Calculated properties

the potassium sodium silver telluride KNaAg2Te2 (C2/m) was studied in r2SCAN+rVV10, where its K_0 equals 19 GPa.
RbScSnBr6 (P312) was studied in r2SCAN+rVV10, where its K_0 equals 15 GPa.
Within r2SCAN meta-GGA, Ta3Nb3Sn2 (R32) is found to have a K_0 of 181 GPa.
Within DFT (PBEsol), InAl2As3 (Imm2) is found to have a K_0 of 67 GPa.
Within r2SCAN+rVV10, the K-Ag compound K3Ag2 (C2/c) is found to have a K_0 of 12 GPa.
Within r2SCAN+rVV10, monazite-type strontium selenate is found to have a K_0 of 66 GPa.
the yttrium titanium oxide YTi2O5 (Pmmn) was studied in r2SCAN meta-GGA, where its K_0 equals 114 GPa.
Within r2SCAN+rVV10, Ga7AlSb8 (F-43m) is found to have a K_0 of 56 GPa.
niobium monocarbide (Immm) (same cell size and shape as NbB) was studied in PET-OMat-S (machine-learned potential), where its K_0 equals 262 GPa. In the lab, unstrained NbC (Fm-3m) shows a bulk modulus of 296 GPa.
Within r2SCAN meta-GGA, MnFeNiAl (F-43m) is found to have a K_0 of 168 GPa.
Within r2SCAN meta-GGA, the rubidium palladium sulfide Rb2Pd3S4 (Fmmm) is found to have a K_0 of 26 GPa.
Within r2SCAN meta-GGA, the molybdenum chromium gallium carbide MoCrGaC (P-6m2) is found to have a K_0 of 180 GPa.